DFT results

H2 Ra2 Te1 (I4/mmm) by MS2 → volume of the conventional unit cell 287.0 Å³, number of atoms in the cell 10, volume per atom 28.70 Å³
dicesium trisulfide (Cmc21) by GGA-PBE → volume of the conventional unit cell (Z = 4) 737.2 Å³
Co1 Si1 U1 (Pnma) by r²SCAN → volume of the conventional unit cell (12 atoms) 198.5 Å³
Co3 Fe3 Ni5 Pt1 (Pm) by EAM (force field) → volume of the conventional unit cell (Z = 1) 135.4 Å³